Computed values

Q: What does r2SCAN meta-GGA give for FePd₅Te (P4/mmm, #123)?
A: The D(EF) with spin-orbit interaction is 0.55 per eV per atom.

Q: What does r2SCAN meta-GGA give for Cr₂PdPt₆ (C2/m, #12)?
A: The D(EF) with spin-orbit interaction is 1.11 per eV per atom.

Q: What does r²SCAN+rVV10 give for In₃Te (P4/mmm, #123)?
A: The D(EF) with spin-orbit interaction is 0.32 per eV per atom.

Q: What does r2SCAN meta-GGA give for Ba₄MgSn₃O₁₂ (Im3̄m, #229)?
A: The D(EF) with spin-orbit interaction is 0.52 per eV per atom.

Task: estimate the r2SCAN meta-GGA result for CaAu8Al4 (I4/mmm).
Answer: D(EF) with spin-orbit interaction 0.30 per eV per atom

Q: What does r2SCAN meta-GGA give for TaNi3Se4 (P-43m)?
A: The D(EF) with spin-orbit interaction is 0.32 per eV per atom.

Task: estimate the r²SCAN+rVV10 result for CoTiTe₄ (P2/m, #10).
Answer: D(EF) with spin-orbit interaction 0.41 per eV per atom

Q: What does r2SCAN meta-GGA give for TaVS (P21/c)?
A: The D(EF) with spin-orbit interaction is 0.51 per eV per atom and the E_coh (SOC) is 5.70 eV per atom.

Q: What does r²SCAN+rVV10 give for HgSn2Bi2 (C2/m)?
A: The D(EF) with spin-orbit interaction is 0.45 per eV per atom.

Q: What does r²SCAN+rVV10 give for RbPa₂S₅ (Immm, #71)?
A: The D(EF) with spin-orbit interaction is 0.68 per eV per atom.

Task: estimate the r2SCAN meta-GGA result for V₁₂AlSn₂Sb (Pmmm, #47).
Answer: D(EF) with spin-orbit interaction 1.11 per eV per atom

Q: What does r2SCAN meta-GGA give for Ta₆FeRu (I4/mmm, #139)?
A: The D(EF) with spin-orbit interaction is 0.47 per eV per atom and the E_coh (SOC) is 7.14 eV per atom.

Task: estimate the r2SCAN meta-GGA result for Sc₁₁Mg₉Pt₄ (Cmmm, #65).
Answer: D(EF) with spin-orbit interaction 0.86 per eV per atom and E_coh (SOC) 3.86 eV per atom

Task: estimate the r2SCAN meta-GGA result for Ti₂PdPt (P4/mmm, #123).
Answer: D(EF) with spin-orbit interaction 0.69 per eV per atom

Q: What does r²SCAN+rVV10 give for CrW₂Se₄S₂ (Pc, #7)?
A: The D(EF) with spin-orbit interaction is 0.25 per eV per atom.

Task: estimate the r2SCAN meta-GGA result for YTiTaIr₂ (I4̄m2, #119).
Answer: D(EF) with spin-orbit interaction 0.69 per eV per atom and E_coh (SOC) 6.64 eV per atom